Formula & Symmetry & Theory & Result \\
\hline
Ti5Tc2C4 & I4/mmm, tetragonal & r2SCAN & cell volume (Z = 2) 254.8 Å³ \\
rock-salt ScSe & Fm-3m & r2SCAN & cell volume 163.5 Å³; number of atoms in the cell 8; volume per atom 20.44 Å³ \\